Benchmark for rock-salt KBr

### Entropy at 300 K
| source | value | notes |
|---|---|---|
| r2SCAN | 94.84 J/(K mol KBr) | calculated |
| PBEsol | 96.28 J/(K mol KBr) | calculated |
| PBE | 99.36 J/(K mol KBr) | calculated |
| LDA | 91.16 J/(K mol KBr) | calculated |
| PET-OMAD-S (machine-learned potential) | 97.7 J/(K mol KBr) | calculated |
| expt. | 95.9 J/(mol K) | standard entropy, 298 K |
| expt. | 95.86 J/(mol K) | standard entropy, 298.15 K |
| expt. | 95.9 J/(mol K) | standard entropy, cubic, 298 K |
| expt. | 23.05 cal/(mol K) | standard entropy, 298.16 K |

### Melting point
| source | value | notes |
|---|---|---|
| r2SCAN | 908.5 K | calculated |
| expt. | 748 °C, or 1021 K | NaCl type |